DFT results

DFT-PBEsol run on Ni3PtCo3Fe in P-4m2, tetragonal finished: unit-cell volume = 89.05 Å³, number of formula units Z = 1
MACE-MPA-0 (machine-learned potential) run on SnGa3Cu2Sc6 in I4mm, tetragonal finished: unit cell volume (24 atoms) = 455.5 Å³
DFT-HSE06 run on Cu2BaGeSe4 in I222, orthorhombic finished: unit-cell volume = 421.4 Å³, number of atoms in the cell = 16
rev-vdW-DF2 run on SnReS4 in P2/m finished: cell volume (6 atoms) = 120.4 Å³
rev-vdW-DF2 run on MgTi3Zr3Se2 in P-62m, hexagonal finished: unit-cell volume (9 atoms) = 164.4 Å³
r2SCAN+U run on FeSrNaF6 in P3, trigonal finished: unit cell volume (Z = 1) = 118.8 Å³
MACE-MPA-0 (machine-learned potential) run on NbTaWC3 in P3m1, trigonal finished: unit cell volume = 66.24 Å³, number of atoms in the cell = 6
DFT-r2SCAN run on Ga2La in P6/mmm, hexagonal finished: conventional cell volume = 71.85 Å³, number of formula units Z = 1, volume per atom = 23.95 Å³
DFT-r2SCAN run on Pd2MgCa3 in Immm, orthorhombic finished: unit cell volume (Z = 2) = 301.8 Å³
PET-OMat-S (machine-learned potential) run on MoW in Fd-3m, cubic finished: cell volume = 255.7 Å³, number of formula units Z = 8
rev-vdW-DF2 run on tin(IV) selenide (SnSe2) in Pa-3, cubic finished: cell volume (12 atoms) = 306.0 Å³
r2SCAN+U run on UBe2Ba2O6 in R-3m, rhombohedral finished: volume of the unit cell (hexagonal axes) = 485.8 Å³, number of formula units Z = 3